First-principles data

Crystal & Space group & Method & Result \\
\hline
BaSc2Te4O12 & P-1 & PET-OMat-S (machine-learned potential) & unit cell volume 335.5 Å³; number of formula units Z 1; volume per atom 17.66 Å³ \\
Ni2AlMo3 & P3m1 & HISS & cell volume (6 atoms) 82.14 Å³; volume per atom 13.69 Å³ \\
LaTeF & P4/nmm & DFT-PBEsol & volume of the unit cell 136.0 Å³; number of formula units Z 2 \\
RbLiSnSb2 & I-4m2 & r2SCAN+rVV10 & unit cell volume (Z = 2) 314.1 Å³ \\
Mg2Cd4SeSTe4 & C2 & PBEsol0+SOC & cell volume 656.2 Å³; number of atoms in the cell 24 \\
Sn2Ga3Cu3 & P4mm & DFT-r2SCAN & conventional cell volume (Z = 1) 139.0 Å³; volume per atom 17.37 Å³ \\
Nb5CN4 & R-3m & PET-OMat-S (machine-learned potential) & unit-cell volume (hexagonal axes) 335.0 Å³; number of atoms in the cell 30 \\
SnAl4SiTe2 & I-4 & DFT-r2SCAN & cell volume 452.5 Å³; number of formula units Z 2; volume per atom 28.28 Å³ \\